DFT results

1. Sn2Zr3N2 (R-3m): DFT (r2SCAN) unit cell volume (hexagonal axes, 21 atoms) 352.6 Å³